Calculated properties

Calculations on Ni3Ir2B2 (C2/m, monoclinic) with DFT (r2SCAN) yield an energy above the convex hull of 59 meV per atom, an atomisation energy per atom of 5.97 eV atom⁻¹, a Fermi-level density of states of 0.78 per eV per atom, a bare linear specific-heat coefficient γb of 12.81 mJ/(mol K²), a crystal density of 13.59 g/cm³ and a formation energy with SOC of -0.169 eV atom⁻¹.

With DFT (r2SCAN), we obtain for Ti2RhPdGa2 (P-6m2, hexagonal) an energy above the convex hull of 7 meV per atom, an atomisation energy per atom of 4.83 eV atom⁻¹, a Fermi-level density of states of 0.49 per eV per atom, a bare linear specific-heat coefficient γb of 6.96 mJ/(mol K²) and a crystal density of 8.35 g/cm³.

Calculations on Pd8Bi3Te (Cm, monoclinic) with DFT (r2SCAN) yield an energy above the convex hull of 104 meV per atom, an atomisation energy per atom of 3.68 eV atom⁻¹, a Fermi-level density of states of 0.50 per eV per atom, a bare linear specific-heat coefficient γb of 14.2 mJ/(mol K²), a crystal density of 11.01 g/cm³ and a formation energy with SOC of -0.142 eV atom⁻¹.

Calculations on BaLaAu2 (Pmn21, orthorhombic) with DFT (r2SCAN) yield an energy above the convex hull of 22 meV per atom, an atomisation energy per atom of 4.03 eV atom⁻¹, a Fermi-level density of states of 0.84 per eV per atom, a bare linear specific-heat coefficient γb of 7.92 mJ/(mol K²), a crystal density of 9.17 g/cm³ and a formation energy with SOC of -0.834 eV atom⁻¹.

With DFT (r2SCAN), we obtain for Ti4Ir5Al (P4/mmm, tetragonal) an energy above the convex hull of 110 meV per atom, an atomisation energy per atom of 6.69 eV atom⁻¹, a Fermi-level density of states of 1.05 per eV per atom, a bare linear specific-heat coefficient γb of 24.8 mJ/(mol K²), a crystal density of 13.33 g/cm³ and a formation energy with SOC of -0.886 eV atom⁻¹.

With DFT (r2SCAN), we obtain for YAuIn2 (I4/mmm, tetragonal) an energy above the convex hull of 34 meV per atom, an atomisation energy per atom of 3.73 eV atom⁻¹, a Fermi-level density of states of 0.33 per eV per atom, a bare linear specific-heat coefficient γb of 3.12 mJ/(mol K²), a crystal density of 9.31 g/cm³ and a formation energy with SOC of -0.650 eV atom⁻¹.

With DFT (r2SCAN), we obtain for Ti3Ta (Cmcm, orthorhombic) an energy above the convex hull of 86 meV per atom, an atomisation energy per atom of 5.42 eV atom⁻¹, a Fermi-level density of states of 1.10 per eV per atom, a bare linear specific-heat coefficient γb of 10.32 mJ/(mol K²), a crystal density of 7.71 g/cm³ and a formation energy with SOC of 0.081 eV atom⁻¹.

With DFT (r2SCAN), we obtain for HfZn4 (Imma, orthorhombic) an energy above the convex hull of 34 meV per atom, an atomisation energy per atom of 2.63 eV atom⁻¹, a Fermi-level density of states of 0.41 per eV per atom, a bare linear specific-heat coefficient γb of 4.90 mJ/(mol K²), a crystal density of 9.37 g/cm³ and a formation energy with SOC of -0.179 eV atom⁻¹.

With DFT (r2SCAN), we obtain for Ba6PtAu2In (R3, rhombohedral) an energy above the convex hull of 74 meV per atom, an atomisation energy per atom of 3.30 eV atom⁻¹, a Fermi-level density of states of 0.73 per eV per atom, a bare linear specific-heat coefficient γb of 17.2 mJ/(mol K²), a crystal density of 5.63 g/cm³ and a formation energy with SOC of -0.571 eV atom⁻¹.

Calculations on NbPd6Zn (P4/mmm, tetragonal) with DFT (r2SCAN) yield an energy above the convex hull of 0.0 meV per atom, an atomisation energy per atom of 4.52 eV atom⁻¹, a Fermi-level density of states of 0.37 per eV per atom, a bare linear specific-heat coefficient γb of 7.04 mJ/(mol K²) and a crystal density of 11.09 g/cm³.

Calculations on YAu2Zn (Pnma, orthorhombic) with DFT (r2SCAN) yield an energy above the convex hull of 31 meV per atom, an atomisation energy per atom of 3.81 eV atom⁻¹, a Fermi-level density of states of 0.55 per eV per atom, a bare linear specific-heat coefficient γb of 5.20 mJ/(mol K²), a crystal density of 11.51 g/cm³ and a formation energy with SOC of -0.723 eV atom⁻¹.

With r2SCAN+rVV10, we obtain for La2Y2O (P4/mmm, tetragonal) an energy above the convex hull of 49 meV per atom, an atomisation energy per atom of 5.26 eV atom⁻¹, a Fermi-level density of states of 0.72 per eV per atom, a bare linear specific-heat coefficient γb of 8.55 mJ/(mol K²) and a crystal density of 5.91 g/cm³.

Calculations on Cu2PdSn (P4/mmm, tetragonal) with DFT (r2SCAN) yield an energy above the convex hull of 103 meV per atom, an atomisation energy per atom of 3.94 eV atom⁻¹, a Fermi-level density of states of 0.35 per eV per atom, a bare linear specific-heat coefficient γb of 3.28 mJ/(mol K²), a crystal density of 9.95 g/cm³ and a formation energy with SOC of -0.146 eV atom⁻¹.

With DFT (r2SCAN), we obtain for LaIn2S4 (Cmcm, orthorhombic) an energy above the convex hull of 83 meV per atom, an atomisation energy per atom of 4.24 eV atom⁻¹, a Fermi-level density of states of 0.24 per eV per atom, a bare linear specific-heat coefficient γb of 3.99 mJ/(mol K²) and a crystal density of 5.06 g/cm³.

Calculations on MgPdPtCu (F-43m) with DFT (r2SCAN) yield an energy above the convex hull of 17 meV per atom, an atomisation energy per atom of 4.36 eV atom⁻¹, a Fermi-level density of states of 0.19 per eV per atom, a bare linear specific-heat coefficient γb of 1.76 mJ/(mol K²), a crystal density of 11.35 g/cm³ and a formation energy with SOC of -0.497 eV atom⁻¹.

Calculations on Mn3As2 (Cmc21, orthorhombic) with DFT (r2SCAN) yield an energy above the convex hull of 29 meV per atom, an atomisation energy per atom of 3.49 eV atom⁻¹, a Fermi-level density of states of 0.22 per eV per atom, a bare linear specific-heat coefficient γb of 2.55 mJ/(mol K²) and a crystal density of 6.09 g/cm³.

Calculations on LaGaAl (Pnma) with DFT (r2SCAN) yield an energy above the convex hull of 77 meV per atom, an atomisation energy per atom of 4.07 eV atom⁻¹, a Fermi-level density of states of 0.54 per eV per atom, a bare linear specific-heat coefficient γb of 3.81 mJ/(mol K²) and a crystal density of 5.56 g/cm³.

Calculations on Sc4Cu3In (R-3m, rhombohedral) with DFT (r2SCAN) yield an energy above the convex hull of 38 meV per atom, an atomisation energy per atom of 4.09 eV atom⁻¹, a Fermi-level density of states of 0.72 per eV per atom, a bare linear specific-heat coefficient γb of 13.52 mJ/(mol K²) and a crystal density of 5.49 g/cm³.

Calculations on SrPd2GaAl (P4/nmm, tetragonal) with DFT (r2SCAN) yield an energy above the convex hull of 43 meV per atom, an atomisation energy per atom of 4.04 eV atom⁻¹, a Fermi-level density of states of 0.46 per eV per atom, a bare linear specific-heat coefficient γb of 5.35 mJ/(mol K²) and a crystal density of 6.59 g/cm³.

With r2SCAN+U, we obtain for Cu2SbF8 (C2/m, monoclinic) an energy above the convex hull of 97 meV per atom, a Fermi-level density of states of 0.16 per eV per atom, a bare linear specific-heat coefficient γb of 4.1 mJ/(mol K²), a crystal density of 4.60 g/cm³ and a formation energy with SOC of -2.060 eV atom⁻¹.

Calculations on CuMnSe2 (P-42m) with DFT (r2SCAN) yield an energy above the convex hull of 57 meV per atom, an atomisation energy per atom of 3.57 eV atom⁻¹, a Fermi-level density of states of 0.40 per eV per atom, a bare linear specific-heat coefficient γb of 3.80 mJ/(mol K²) and a crystal density of 5.12 g/cm³.

With DFT (r2SCAN), we obtain for Pd8AgBi2 (Immm) an energy above the convex hull of 22 meV per atom, an atomisation energy per atom of 3.84 eV atom⁻¹, a Fermi-level density of states of 0.41 per eV per atom, a bare linear specific-heat coefficient γb of 10.7 mJ/(mol K²), a crystal density of 11.91 g/cm³ and a formation energy with SOC of -0.141 eV atom⁻¹.

With DFT (r2SCAN), we obtain for CaCuGa (C2/m) an energy above the convex hull of 23 meV per atom, an atomisation energy per atom of 3.30 eV atom⁻¹, a Fermi-level density of states of 0.43 per eV per atom, a bare linear specific-heat coefficient γb of 3.03 mJ/(mol K²) and a crystal density of 4.91 g/cm³.

Calculations on Mo2CrMn5B2 (P4/mbm, tetragonal) with DFT (r2SCAN) yield an energy above the convex hull of 162 meV per atom, an atomisation energy per atom of 4.41 eV atom⁻¹, a Fermi-level density of states of 0.67 per eV per atom, a bare linear specific-heat coefficient γb of 15.8 mJ/(mol K²) and a crystal density of 7.86 g/cm³.